{"compound": "TiCu2Al", "space_group": "P4/mmm, No. 123", "method": "WC", "remark": "doubtful: it includes the strain energy of another functional's geometry", "formation energy per atom [eV per atom]": -0.20}
{"compound": "pyrite-type nickel diselenide", "space_group": "Pa-3, No. 205", "method": "r²SCANh", "formation energy per atom [eV per atom]": -0.48, "experiment": "formation enthalpy -115.5 kJ/mol, or -0.399 eV/atom (298.15 K, direct reaction calorimetry)"}
{"compound": "ZnW2N4", "space_group": "Pmn21, No. 31", "method": "DFT-r2SCAN", "formation energy per atom [eV per atom]": -0.23}
{"compound": "K2Sn4SeS7", "space_group": "P1", "method": "DFT-r2SCAN", "formation energy per atom [eV per atom]": -0.76}